Within r2SCAN+rVV10, a (100)-oriented Nd3Au3Bi4 surface (I-43d) (top layer a half layer of Nd2Au2, then 2 Bi) is found to have a Nd surface-atom displacement along the outward normal, referenced to the slab center of -0.46 Å and an Au surface-atom displacement along the outward normal, referenced to the slab center of -0.62 Å.

Within r²SCAN, RbNiPuS3 (Cmcm) is found to have a calculated bandgap of 0.09 eV.

Within rigid-ion Morse (force field), Sr3NiO4 (R-3c) is found to have a V/N of 16.1 Å³/atom.

Within r²SCAN, LaY3V4O16 (C222) is found to have a largest longitudinal piezoelectric stress constant of 0.00 C/m², a maximum d_33 over all directions of 0.1 pC/N, a highest piezoelectric d constant for shear deformation of 0.5 pC/N, a magnitude of the piezoelectric charge constant under hydrostatic pressure of 0.0 pC/N, a maximum longitudinal piezoelectric voltage coefficient of 1.1 mV m/N and a max. thickness-mode k² of 0.0 %.

TlCuScF6 (C2) was studied in r2SCAN+U, where its E_f equals -2.93 eV per atom.

Within r²SCAN, the (110) surface of Au2MnAl (Fm-3m) (ending in Au2MnAl over Au2MnAl) is found to have a local moment on the manganese atoms nearest the surface of 4.34 Bohr magnetons.

Within PET-OMat-S (machine-learned potential), InGa2Te2 (R3m) is found to have a Voigt–Reuss–Hill shear modulus of 16.70 GPa, a modulus of elasticity (Hill average) of 42.56 GPa, a ν_H of 0.275, an aggregate compressional wave velocity V_P of 2.977 km/s, a polycrystalline transverse sound velocity of 1.660 km/s and a Debye temperature from elastic constants of 181.4 K.

Within r²SCAN, Ce2Pd9Sb3 (Cmcm) is found to have a modulus of the Ce atomic spin moment with SO coupling of 0.94 Bohr magnetons.